Computed values

crystal; symmetry; theory; result
CdZnSe2; P3m1; DFT-PBE; "unit cell volume 105.9 Å³; number of formula units Z 1"
Mg4Zn4S7Se; P3m1; DFT-PBEsol; "unit cell volume 339.7 Å³; number of atoms in the cell 16"
Pt-Ga compound PtGa; P213, No. 198; DFT-PBE; "unit cell volume 122.9 Å³; number of atoms in the cell 8; volume per atom 15.36 Å³"
sodium magnesium iodide Na2Mg3I8; R-3m, No. 166; r2SCAN+rVV10; "unit cell volume (hexagonal axes) 1388 Å³; number of atoms in the cell 39"
Hg3PaSe2F6; C2/m; r2SCAN+rVV10; "unit cell volume 463.0 Å³; number of atoms in the cell 24"
HgIBr; Cmc21, No. 36; r2SCAN+rVV10; unit cell volume (12 atoms) 426.0 Å³
strontium tantalum oxide Sr5Ta4O15; P-3m1, No. 164; DFT-r2SCAN; "unit cell volume (Z = 1) 320.2 Å³; volume per atom 13.34 Å³"
sodium iron oxide Na4FeO4; I-4, No. 82; DFT-r2SCAN; unit cell volume (18 atoms) 256.0 Å³